DFT results

At the r²SCAN with HSE06 band edges level, the Hf/BP(001) metal-semiconductor junction (remark: this method failed a lab check: a barrier's change between two contacts on one III–V crystal; this method failed a lab check: a barrier's change between two nitrides or other such compounds on Si or Ge) shows an electron Schottky barrier of 0.57 eV and a hole Schottky barrier of 1.38 eV. According to r²SCAN+rVV10 with HSE06 band edges, the Ag(111)/ZnAl2O4(001) interface has an electron Schottky barrier of 2.48 eV. According to r²SCAN+rVV10 with HSE06 band edges, a film of orthorhombic Ag3Sn(001) on rhombohedral BaSiF6(11-20) (remark: this method failed a lab check: a barrier's change between two metals on one substrate) has an electron Schottky barrier of 4.14 eV and a hole Schottky barrier of 6.17 eV. At the r²SCAN with HSE06 band edges level, the Sc3Si5/AlAs(001) metal-semiconductor junction (remark: this method failed a lab check: a barrier's change between two contacts on one III–V crystal; this method failed a lab check: a barrier's change between two nitrides or other such compounds on Si or Ge) shows an electron Schottky barrier of 0.718 eV and a hole Schottky barrier of 1.27 eV. At the r²SCAN+rVV10 with HSE06 band edges level, a film of cubic PrHg(110) on cubic Cu3NbSe4(110) (remark: this method failed a lab check: a barrier's change between two metals on one substrate; 4f levels left out) shows an electron Schottky barrier of 0.536 eV and a hole Schottky barrier of 1.61 eV. At the r²SCAN+rVV10 with HSE06 band edges level, a film of orthorhombic PdGe(111) on cubic CaF2(111) (remark: this method failed a lab check: a barrier's change between two metals on one substrate) shows an electron Schottky barrier of 3.69 eV and a hole Schottky barrier of 5.80 eV. At the r²SCAN with hybrid band edges level, a-LaPO4 in contact with GaN (remark: a learned potential made the glass; this method failed a lab check: barrier for electrons) shows a conduction band lineup (LaPO4 measured from GaN) of 3.29 eV. At the r²SCAN with HSE06 band edges level, the Al/AlSb(110) metal-semiconductor junction (remark: this method failed a lab check: a barrier's change between two contacts on one III–V crystal; this method failed a lab check: a barrier's change between two nitrides or other such compounds on Si or Ge) shows an electron Schottky barrier of 0.896 eV and a hole Schottky barrier of 0.675 eV.